compound	space group	method	remark	result
CsTlCu2Br4	I222, #23	HSE06	doubtful: it relaxed to a cell whose proportions differ from the given one's by over 8%	volume of the conventional unit cell (Z = 2) 601.7 Å³; volume per atom 37.60 Å³
FeAu2InO6	C2/c, #15	r²SCAN+U	-	volume of the conventional unit cell 484.8 Å³; number of formula units Z 4
TiPdPb	F-43m, #216	PET-OMat-S+D3(BJ) (machine-learned potential)	-	volume of the conventional unit cell 242.0 Å³; number of formula units Z 4
Na2YInO4	P2/m, #10	HSE06	-	volume of the conventional unit cell 104.8 Å³; number of atoms in the cell 8
Al4PAs2Sb	Amm2, #38	GFN1-xTB (tight binding)	-	volume of the conventional unit cell (16 atoms) 358.1 Å³; volume per atom 22.38 Å³
TaV	Cmmm	PBE	-	volume of the conventional unit cell 64.47 Å³; number of formula units Z 2; volume per atom 16.12 Å³
Sn2TeS3	R-3m, #166	r2SCAN	-	volume of the conventional unit cell (hexagonal axes, 36 atoms) 947.9 Å³
Ba2TaGeO6	P4/mmm, #123	MACE-MPA-0 (machine-learned potential)	-	volume of the conventional unit cell (Z = 1) 143.7 Å³